DFT results

cristobalite-type AsBO4; r2SCAN; r.m.s. amplitude of thermal vibration of B along the c-axis at T = 298 K: 0.075 angstrom; B RMS displacement ⊥ c at 298 K: 0.075 angstrom; r.m.s. amplitude of thermal vibration of As along the c-axis at T = 298 K: 0.068 angstrom; As RMS displacement ⊥ c at 298 K: 0.066 angstrom; r.m.s. amplitude of thermal vibration of O along the c-axis at T = 298 K: 0.093 angstrom; O RMS displacement ⊥ c at 298 K: 0.083 angstrom
NiAs-type ILa; r2SCAN+rVV10; r.m.s. amplitude of thermal vibration of La along the c-axis at T = 298 K: 0.081 angstrom; La RMS displacement ⊥ c at 298 K: 0.093 angstrom; r.m.s. amplitude of thermal vibration of I along the c-axis at T = 298 K: 0.089 angstrom; I RMS displacement ⊥ c at 298 K: 0.093 angstrom
ferroelectric Bi2O9SrTa2; r2SCAN; rms displacement u_rms of Sr along [100] at T = 298 K: 0.082 angstrom; b-axis RMS displacement of Sr at 298 K: 0.075 angstrom; r.m.s. amplitude of thermal vibration of Sr along the c-axis at T = 298 K: 0.080 angstrom; rms displacement u_rms of Bi along [100] at T = 298 K: 0.091 angstrom; b-axis RMS displacement of Bi at 298 K: 0.090 angstrom; r.m.s. amplitude of thermal vibration of Bi along the c-axis at T = 298 K: 0.094 angstrom
Gd4O12Zr3 [P1]; r2SCAN; rms displacement u_rms of Gd along [100] at T = 298 K: 0.064 angstrom; b-axis RMS displacement of Gd at 298 K: 0.065 angstrom; r.m.s. amplitude of thermal vibration of Gd along the c-axis at T = 298 K: 0.067 angstrom; rms displacement u_rms of Zr along [100] at T = 298 K: 0.061 angstrom; b-axis RMS displacement of Zr at 298 K: 0.065 angstrom; r.m.s. amplitude of thermal vibration of Zr along the c-axis at T = 298 K: 0.064 angstrom
Mg2S2SeZn [Cmc21]; r2SCAN; rms displacement u_rms of Mg along [100] at T = 298 K: 0.112 angstrom; b-axis RMS displacement of Mg at 298 K: 0.110 angstrom; r.m.s. amplitude of thermal vibration of Mg along the c-axis at T = 298 K: 0.116 angstrom; rms displacement u_rms of Zn along [100] at T = 298 K: 0.110 angstrom; b-axis RMS displacement of Zn at 298 K: 0.113 angstrom; r.m.s. amplitude of thermal vibration of Zn along the c-axis at T = 298 K: 0.116 angstrom
Ba2CuO4Sc [P4/mmm]; r2SCAN; r.m.s. amplitude of thermal vibration of O along the c-axis at T = 298 K: 0.095 angstrom; O RMS displacement ⊥ c at 298 K: 0.109 angstrom
InN7P4 [Pmn21]; r2SCAN; rms displacement u_rms of N along [100] at T = 298 K: 0.069 angstrom; b-axis RMS displacement of N at 298 K: 0.076 angstrom; r.m.s. amplitude of thermal vibration of N along the c-axis at T = 298 K: 0.071 angstrom